Computed values

r²SCAN predicts that Ba4O6Rh (I4/mmm) has an imaginary part of the interband dielectric function at 0.5 eV of 0.05, an imaginary part of the interband dielectric function at 0.75 eV of 0.02, an imaginary part of the interband dielectric function at 1 eV of 0.17, an imaginary part of the interband dielectric function at 1.25 eV of 0.91, an imaginary part of the interband dielectric function at 1.5 eV of 1.6 and an imaginary part of the interband dielectric function at 2 eV of 2.2.

r²SCAN gives Co2Zn (I4/mmm) an imaginary part of the interband dielectric function at 3 eV of 9.8 and an imaginary part of the interband dielectric function at 5 eV of 7.0.

r²SCAN predicts that In4NiRhSc2 (Amm2) has an imaginary part of the interband dielectric function at 3 eV of 13 and an imaginary part of the interband dielectric function at 5 eV of 8.2.

r²SCAN predicts that Ge5Pd3Pr2 (Ibam) has an imaginary part of the interband dielectric function at 0.5 eV of 89, an imaginary part of the interband dielectric function at 0.75 eV of 57, an imaginary part of the interband dielectric function at 1 eV of 35, an imaginary part of the interband dielectric function at 1.25 eV of 27, an imaginary part of the interband dielectric function at 1.5 eV of 23 and an imaginary part of the interband dielectric function at 2 eV of 19.

r²SCAN predicts that AuGe3La2 (Fmmm) has an imaginary part of the interband dielectric function at 3 eV of 16 and an imaginary part of the interband dielectric function at 5 eV of 8.5.

r²SCAN gives IrNi2Sr (R3m) an imaginary part of the interband dielectric function at 3 eV of 11 and an imaginary part of the interband dielectric function at 5 eV of 5.4.

r²SCAN predicts that Ga2InLa3 (P4/mmm) has an imaginary part of the interband dielectric function at 0.5 eV of 21, an imaginary part of the interband dielectric function at 0.75 eV of 40, an imaginary part of the interband dielectric function at 1 eV of 49, an imaginary part of the interband dielectric function at 1.25 eV of 48, an imaginary part of the interband dielectric function at 1.5 eV of 37 and an imaginary part of the interband dielectric function at 2 eV of 23.

r²SCAN predicts that CaGa2Sn2Sr (P6_3/mmc) has an imaginary part of the interband dielectric function at 0.5 eV of 2.1, an imaginary part of the interband dielectric function at 0.75 eV of 3.8, an imaginary part of the interband dielectric function at 1 eV of 5.3, an imaginary part of the interband dielectric function at 1.25 eV of 8.3, an imaginary part of the interband dielectric function at 1.5 eV of 16 and an imaginary part of the interband dielectric function at 2 eV of 32.

r²SCAN predicts that Au2MgZn (P4/mmm) has an imaginary part of the interband dielectric function at 3 eV of 4.4 and an imaginary part of the interband dielectric function at 5 eV of 3.1.

r2SCAN+rVV10 predicts that LaPtSb (P3m1) has an imaginary part of the interband dielectric function at 0.5 eV of 13, an imaginary part of the interband dielectric function at 0.75 eV of 7.8, an imaginary part of the interband dielectric function at 1 eV of 5.2, an imaginary part of the interband dielectric function at 1.25 eV of 11, an imaginary part of the interband dielectric function at 1.5 eV of 33 and an imaginary part of the interband dielectric function at 2 eV of 11.

r²SCAN predicts that Ca3Ga8Mg3 (Immm) has an imaginary part of the interband dielectric function at 0.5 eV of 51, an imaginary part of the interband dielectric function at 0.75 eV of 26, an imaginary part of the interband dielectric function at 1 eV of 20, an imaginary part of the interband dielectric function at 1.25 eV of 21, an imaginary part of the interband dielectric function at 1.5 eV of 39 and an imaginary part of the interband dielectric function at 2 eV of 29.

r²SCAN gives GaHf (Cmcm) an imaginary part of the interband dielectric function at 0.5 eV of 19, an imaginary part of the interband dielectric function at 0.75 eV of 26, an imaginary part of the interband dielectric function at 1 eV of 25, an imaginary part of the interband dielectric function at 1.25 eV of 20, an imaginary part of the interband dielectric function at 1.5 eV of 18 and an imaginary part of the interband dielectric function at 2 eV of 15.

r²SCAN gives TaPt9Ga2 (P4/mmm) an imaginary part of the interband dielectric function at 0.5 eV of 19, an imaginary part of the interband dielectric function at 0.75 eV of 20, an imaginary part of the interband dielectric function at 1 eV of 28, an imaginary part of the interband dielectric function at 1.25 eV of 33, an imaginary part of the interband dielectric function at 1.5 eV of 35 and an imaginary part of the interband dielectric function at 2 eV of 35.

r²SCAN predicts that TaRh6Zn5 (Cmmm) has an imaginary part of the interband dielectric function at 3 eV of 18 and an imaginary part of the interband dielectric function at 5 eV of 8.5.

r²SCAN predicts that Cu3LaSi (I4mm) has an imaginary part of the interband dielectric function at 0.5 eV of 43, an imaginary part of the interband dielectric function at 0.75 eV of 36, an imaginary part of the interband dielectric function at 1 eV of 24, an imaginary part of the interband dielectric function at 1.25 eV of 27, an imaginary part of the interband dielectric function at 1.5 eV of 31 and an imaginary part of the interband dielectric function at 2 eV of 15.

r²SCAN predicts that V3S4 (C2/m) has an imaginary part of the interband dielectric function at 3 eV of 7.7 and an imaginary part of the interband dielectric function at 5 eV of 8.7.

r²SCAN gives Ti3NbPt12 (P4/mmm) an imaginary part of the interband dielectric function at 3 eV of 35 and an imaginary part of the interband dielectric function at 5 eV of 7.8.

r²SCAN predicts that BiCaPd4 (F-43m) has an imaginary part of the interband dielectric function at 3 eV of 12 and an imaginary part of the interband dielectric function at 5 eV of 6.4.

r²SCAN gives Y4Ir2InGe4 (C2/m) an imaginary part of the interband dielectric function at 0.5 eV of 40, an imaginary part of the interband dielectric function at 0.75 eV of 24, an imaginary part of the interband dielectric function at 1 eV of 17, an imaginary part of the interband dielectric function at 1.25 eV of 26, an imaginary part of the interband dielectric function at 1.5 eV of 24 and an imaginary part of the interband dielectric function at 2 eV of 19.

r²SCAN predicts that ScMg2Ni (I4/mmm) has an imaginary part of the interband dielectric function at 3 eV of 12 and an imaginary part of the interband dielectric function at 5 eV of 5.4.

r²SCAN predicts that Ag6Al2Y (P4/mmm) has an imaginary part of the interband dielectric function at 0.5 eV of 105, an imaginary part of the interband dielectric function at 0.75 eV of 69, an imaginary part of the interband dielectric function at 1 eV of 37, an imaginary part of the interband dielectric function at 1.25 eV of 27, an imaginary part of the interband dielectric function at 1.5 eV of 16 and an imaginary part of the interband dielectric function at 2 eV of 9.5.

r²SCAN gives Ag4Ga3SnSr2 (P-4m2) an imaginary part of the interband dielectric function at 0.5 eV of 80, an imaginary part of the interband dielectric function at 0.75 eV of 53, an imaginary part of the interband dielectric function at 1 eV of 32, an imaginary part of the interband dielectric function at 1.25 eV of 31, an imaginary part of the interband dielectric function at 1.5 eV of 23 and an imaginary part of the interband dielectric function at 2 eV of 12.

r²SCAN gives N14O2Pa9 (P-3) an imaginary part of the interband dielectric function at 3 eV of 12 and an imaginary part of the interband dielectric function at 5 eV of 6.6.

r²SCAN gives Al3GaSr2Zn4 (P-4m2) an imaginary part of the interband dielectric function at 0.5 eV of 33, an imaginary part of the interband dielectric function at 0.75 eV of 25, an imaginary part of the interband dielectric function at 1 eV of 16, an imaginary part of the interband dielectric function at 1.25 eV of 16, an imaginary part of the interband dielectric function at 1.5 eV of 17 and an imaginary part of the interband dielectric function at 2 eV of 20.

r²SCAN gives Ga9Pd3Yb2 (C2/c) an imaginary part of the interband dielectric function at 3 eV of 16 and an imaginary part of the interband dielectric function at 5 eV of 8.0.

r²SCAN gives GaNiPd (Cm) an imaginary part of the interband dielectric function at 0.5 eV of 42, an imaginary part of the interband dielectric function at 0.75 eV of 35, an imaginary part of the interband dielectric function at 1 eV of 34, an imaginary part of the interband dielectric function at 1.25 eV of 34, an imaginary part of the interband dielectric function at 1.5 eV of 30 and an imaginary part of the interband dielectric function at 2 eV of 20.

r²SCAN gives B4HfNi (Pbam) an imaginary part of the interband dielectric function at 0.5 eV of 64, an imaginary part of the interband dielectric function at 0.75 eV of 41, an imaginary part of the interband dielectric function at 1 eV of 29, an imaginary part of the interband dielectric function at 1.25 eV of 23, an imaginary part of the interband dielectric function at 1.5 eV of 20 and an imaginary part of the interband dielectric function at 2 eV of 14.

r²SCAN predicts that BaIn2Sn4 (Cmmm) has an imaginary part of the interband dielectric function at 3 eV of 13 and an imaginary part of the interband dielectric function at 5 eV of 3.8.

r²SCAN gives AgCuZr6 (I4/mmm) an imaginary part of the interband dielectric function at 0.5 eV of 85, an imaginary part of the interband dielectric function at 0.75 eV of 56, an imaginary part of the interband dielectric function at 1 eV of 54, an imaginary part of the interband dielectric function at 1.25 eV of 42, an imaginary part of the interband dielectric function at 1.5 eV of 34 and an imaginary part of the interband dielectric function at 2 eV of 22.

r²SCAN predicts that Au2LaMg2Zn2 (R-3m) has an imaginary part of the interband dielectric function at 0.5 eV of 62, an imaginary part of the interband dielectric function at 0.75 eV of 45, an imaginary part of the interband dielectric function at 1 eV of 25, an imaginary part of the interband dielectric function at 1.25 eV of 18, an imaginary part of the interband dielectric function at 1.5 eV of 12 and an imaginary part of the interband dielectric function at 2 eV of 11.

r²SCAN gives La5Zn5Ga2 (C2/m) an imaginary part of the interband dielectric function at 0.5 eV of 88, an imaginary part of the interband dielectric function at 0.75 eV of 51, an imaginary part of the interband dielectric function at 1 eV of 32, an imaginary part of the interband dielectric function at 1.25 eV of 27, an imaginary part of the interband dielectric function at 1.5 eV of 22 and an imaginary part of the interband dielectric function at 2 eV of 20.

r²SCAN gives Pd4PtSr (Cmmm) an imaginary part of the interband dielectric function at 0.5 eV of 50, an imaginary part of the interband dielectric function at 0.75 eV of 39, an imaginary part of the interband dielectric function at 1 eV of 38, an imaginary part of the interband dielectric function at 1.25 eV of 37, an imaginary part of the interband dielectric function at 1.5 eV of 30 and an imaginary part of the interband dielectric function at 2 eV of 18.